Computed values

Sc2As in P-62m was studied in PET-MAD-S 1.6 (machine-learned potential), where its conventional cell volume equals 177.1 Å³ and its number of atoms in the cell equals 9. Within PBE, ScFeSi in Pnma is found to have a conventional cell volume (Z = 4) of 176.3 Å³ and a volume per atom of 14.69 Å³. TiV3 in Fm-3m was studied in OFR2, where its conventional cell volume (Z = 4) equals 223.1 Å³. NbNi2 in I4/mmm was studied in r2SCAN, where its conventional cell volume equals 77.94 Å³, its number of formula units Z equals 2 and its volume per atom equals 12.99 Å³. Within SevenNet-0+D3(BJ) (machine-learned potential), CsPbCl3 in R3m is found to have a conventional cell volume (hexagonal axes) of 549.0 Å³ and a number of atoms in the cell of 15. Within LDA, GeSi5 in P3m1 is found to have a conventional cell volume of 119.4 Å³ and a number of atoms in the cell of 6. Ti4C3O in Pm-3m was studied in WC, where its conventional cell volume equals 78.70 Å³ and its number of formula units Z equals 1. Within GFN1-xTB (tight binding), SnGe5Si2 in Pmm2 is found to have a conventional cell volume (8 atoms) of 196.5 Å³. Within r2SCAN, Au2CdSiS4 in Pmn2_1 is found to have a conventional cell volume (Z = 2) of 362.5 Å³ and a volume per atom of 22.65 Å³. Sr2SnGeO6 in C2/m was studied in MACE-MPA-0 (machine-learned potential), where its conventional cell volume equals 250.8 Å³ and its number of formula units Z equals 2. Sr3GeO5 in Pa-3 was studied in PBEsol, where its conventional cell volume equals 1089 Å³ and its number of atoms in the cell equals 72. Within r2SCAN, NdFe4B in P6/mmm is found to have a conventional cell volume of 164.0 Å³, a number of formula units Z of 2 and a volume per atom of 13.67 Å³. Within MACE-MPA-0 (machine-learned potential), vacancy-ordered double perovskite Rb2SnBr6 is found to have a conventional cell volume (Z = 4) of 1347 Å³. Within rVV10, hexagonal GeSb4Te7 in P-3m1 is found to have a conventional cell volume of 398.5 Å³ and a number of formula units Z of 1. CaIn2P2 in P63/mmc was studied in r2SCAN, where its conventional cell volume (10 atoms) equals 248.1 Å³. Within r²SCAN+D3(BJ)-ATM, NbMoC2 in P-6m2 is found to have a conventional cell volume (4 atoms) of 43.42 Å³ and a volume per atom of 10.86 Å³. Within PET-OMat-S (machine-learned potential), petedunnite (CaZnSi2O6) is found to have a conventional cell volume of 463.6 Å³ and a number of formula units Z of 4. A-type Pr2O3 in P-3m1 was studied in r²SCAN+D3, where its conventional cell volume equals 79.20 Å³ and its number of formula units Z equals 1. Hg3MgS4 in Amm2 was studied in CHGNet 0.3.0 (machine-learned potential), where its conventional cell volume equals 418.1 Å³, its number of formula units Z equals 2 and its volume per atom equals 26.13 Å³. Within r2SCAN, Ag2Bi in Fd-3m is found to have a conventional cell volume (24 atoms) of 520.1 Å³ and a volume per atom of 21.67 Å³. Within PBEsol, Al6P2As3Sb in Cm is found to have a conventional cell volume (24 atoms) of 552.1 Å³. Ba2HfSiO6 in Fm-3m was studied in HSE06, where its conventional cell volume equals 494.0 Å³ and its number of atoms in the cell equals 40. Within r2SCAN, Sc4Hf2AlInC2 in I4/mmm is found to have a conventional cell volume (20 atoms) of 363.4 Å³. Al3BAs4 in R3m was studied in r2SCAN, where its conventional cell volume (hexagonal axes) equals 496.3 Å³, its number of formula units Z equals 3 and its volume per atom equals 20.68 Å³.